First-principles data

Crystal	Space group	Theory	Result
Heusler AlHfPd$_{2}$	Fm-3m, #225	MS2	unit cell volume (Z = 4) 256.5 Å³; volume per atom 16.03 Å³
PbBa$_{8}$P$_{4}$	I-4, #82	r2SCAN	unit cell volume (Z = 2) 999.7 Å³
Rb2B2S5	Pnma	r2SCAN+rVV10	unit cell volume (Z = 4) 961.9 Å³; volume per atom 26.72 Å³
tin tetraborate	P2/c, #13	r2SCAN	unit cell volume 610.1 Å³; number of formula units Z 4
Ti$_{2}$LaBaN$_{5}$	P4/mmm, #123	PBEsol	unit cell volume (Z = 1) 125.2 Å³
C$_{12}$H$_{13}$CdCl$_{2}$N$_{5}$	P-1, #2	r2SCAN+rVV10	unit cell volume 691.0 Å³; number of atoms in the cell 66
PZO	R-3, #148	PET-OMat-S (machine-learned potential)	unit cell volume (hexagonal axes) 547.4 Å³; number of formula units Z 6
In3NAs2	P3m1	HSE06	unit cell volume (6 atoms) 142.8 Å³
Zn$_{3}$Zr	I4/mmm, #139	LDA	unit cell volume 246.5 Å³; number of formula units Z 4
YRbS$_{2}$	P6$_{3}$/mmc, #194	PBEsol	unit cell volume 211.0 Å³; number of formula units Z 2
Ag$_{2}$B$_{2}$SSe$_{3}$	C2, #5	LDA	unit cell volume 276.9 Å³; number of formula units Z 2
Mn$_{2}$Ba$_{2}$O$_{5}$	C2, #5	r2SCAN	unit cell volume (54 atoms) 774.4 Å³
ZnCa$_{4}$Ba	P4/mmm, #123	SOGGA	unit cell volume 222.2 Å³; number of atoms in the cell 6
NaZn3(H2AsO4)(AsO4)2	C2/c	r2SCAN	unit cell volume 925.7 Å³; number of atoms in the cell 84
CaSiTeO6	P312	HSE06	unit cell volume (9 atoms) 106.4 Å³; volume per atom 11.82 Å³
TiVSi	P4/nmm	HISS	unit cell volume (Z = 2) 84.18 Å³